At the PET-OMAD-S (machine-learned potential) level, Ni6In5Sn in R32 (+1.5% shear strain between [0001] and [1-100]) (remark: without LO-TO splitting) shows a maximum zone-center phonon frequency (no LO-TO splitting) of 232 cm-1.
At the DFT-HSE06 level, In₅S₅Cl in P2₁/m, No. 11 shows a high-frequency dielectric constant ε_∞ of 6.79, a refractive index n of 2.61, an optical anisotropy Δn of 0.116, a below-gap reflectance of 0.198 and an electronic polarizability volume of 42.2 Å³ per formula unit.